{"compound": "ZrV", "space_group": "P4/nmm", "method": "SOGGA", "unit cell volume [Å³]": 69.71, "number of formula units Z": 2}
{"compound": "AgAlSiS4", "space_group": "I-4", "method": "DFT-PBEsol", "unit cell volume [Å³]": 299.5, "number of formula units Z": 2, "volume per atom [Å³]": 21.39}
{"compound": "Li2MgZrSeS3", "space_group": "Pm", "method": "PET-MAD-S 1.6 (machine-learned potential)", "unit cell volume (Z = 1) [Å³]": 148.6, "volume per atom [Å³]": 18.57}
{"compound": "monoclinic CsTlPdS₂", "space_group": "#8", "method": "DFT-r2SCAN", "unit cell volume [Å³]": 279.8, "number of atoms in the cell": 10, "volume per atom [Å³]": 27.98}
{"compound": "Pt2Ni2SiGe3", "space_group": "Pm", "method": "DFT-PBEsol", "unit cell volume [Å³]": 116.0, "number of formula units Z": 1}
{"compound": "triclinic Ta₄AgAu", "space_group": "#1", "method": "PET-OMat-S (machine-learned potential)", "unit cell volume [Å³]": 108.6, "number of atoms in the cell": 6, "volume per atom [Å³]": 18.10}
{"compound": "monoclinic Al(OH)₃", "space_group": "#9", "method": "r2SCAN+rVV10", "unit cell volume [Å³]": 185.9, "number of atoms in the cell": 28, "volume per atom [Å³]": 6.640}
{"compound": "monoclinic HfZr₂C", "space_group": "#8", "method": "DFT-r2SCAN", "unit cell volume [Å³]": 2652, "number of atoms in the cell": 144}
{"compound": "orthorhombic Pb₅S₄Se", "space_group": "#71", "method": "MACE-MPA-0 (machine-learned potential)", "unit cell volume [Å³]": 557.3, "number of formula units Z": 2, "volume per atom [Å³]": 27.86}
{"compound": "rhombohedral VCo₃Se₆", "space_group": "#148", "method": "DFT-r2SCAN", "unit cell volume (hexagonal axes, Z = 3) [Å³]": 536.2}
{"compound": "rhombohedral Mg₂SiGeO₆", "space_group": "#146", "method": "rigid-ion Morse (force field)", "unit cell volume (hexagonal axes, 30 atoms) [Å³]": 287.4, "volume per atom [Å³]": 9.581}
{"compound": "monoclinic W₂AlInO₈", "space_group": "#15", "method": "DFT-PBEsol", "unit cell volume (48 atoms) [Å³]": 532.7}
{"compound": "trigonal InGa₂Al₃As₆", "space_group": "#156", "method": "AM05", "unit cell volume (12 atoms) [Å³]": 290.6}
{"compound": "P4O6", "space_group": "I-4", "method": "r2SCAN+rVV10", "unit cell volume (Z = 2) [Å³]": 330.6}
{"compound": "SnZnTe2", "space_group": "P4/mmm", "method": "DFT-PBE", "unit cell volume (4 atoms) [Å³]": 105.9, "volume per atom [Å³]": 26.48}
{"compound": "YI2Cl", "space_group": "C2/m", "method": "r2SCAN+rVV10", "unit cell volume [Å³]": 638.9, "number of atoms in the cell": 16, "volume per atom [Å³]": 39.93}
{"compound": "AgCd2(PO4)2", "space_group": "I4cm", "method": "DFT-r2SCAN", "unit cell volume [Å³]": 877.2, "number of formula units Z": 4}
{"compound": "trigonal Li₂TiF₆", "space_group": "#162", "method": "DFT-r2SCAN", "unit cell volume (9 atoms) [Å³]": 90.45, "volume per atom [Å³]": 10.05}
{"compound": "NiB", "space_group": "Cmcm", "method": "AM05", "unit cell volume [Å³]": 62.42, "number of formula units Z": 4}
{"compound": "Sn2(BF4)F3", "space_group": "P213", "method": "r2SCAN+rVV10", "unit cell volume (40 atoms) [Å³]": 664.8}
{"compound": "trigonal CaGaGeH", "space_group": "#156", "method": "PET-OMAD-S (machine-learned potential)", "unit cell volume (4 atoms) [Å³]": 67.72}
{"compound": "tetragonal Ni₃AuZn₂", "space_group": "#123", "method": "DFT-r2SCAN", "unit cell volume (Z = 1) [Å³]": 74.27}
{"compound": "rhombohedral Tl₆PbBr₈", "space_group": "#148", "method": "r2SCAN+rVV10", "unit cell volume (hexagonal axes, Z = 3) [Å³]": 1581}
{"compound": "trigonal LaPt₂ZnSi₂", "space_group": "#164", "method": "r2SCAN+SOC", "unit cell volume [Å³]": 108.7, "number of atoms in the cell": 6}
{"compound": "orthorhombic VNiSi₂", "space_group": "#65", "method": "DFT-r2SCAN", "unit cell volume (48 atoms) [Å³]": 582.2}
{"compound": "orthorhombic MgZn₃O₄", "space_group": "#31", "method": "DFT-r2SCAN", "unit cell volume [Å³]": 189.0, "number of atoms in the cell": 16}
{"compound": "triclinic Hf₂ZrTiO₈", "space_group": "#1", "method": "MACE-MPA-0 (machine-learned potential)", "unit cell volume (12 atoms) [Å³]": 139.3, "volume per atom [Å³]": 11.61}
{"compound": "trigonal BeSnBi₂", "space_group": "#156", "method": "r2SCAN+rVV10", "unit cell volume [Å³]": 2272, "number of atoms in the cell": 80}
{"compound": "rhombohedral Mo₂O₃", "space_group": "#167", "method": "PET-OMAD-S (machine-learned potential)", "unit cell volume (hexagonal axes) [Å³]": 311.9, "number of formula units Z": 6}
{"compound": "hexagonal CaThTe₂", "space_group": "#194", "method": "HSEsol", "unit cell volume [Å³]": 243.0, "number of atoms in the cell": 8}
{"compound": "monoclinic Ag₃F₅", "space_group": "#11", "method": "DFT-r2SCAN", "unit cell volume (16 atoms) [Å³]": 228.0}
{"compound": "tetragonal YOF", "space_group": "P4/nmm", "method": "DFT (LDA)", "unit cell volume (6 atoms) [Å³]": 75.97}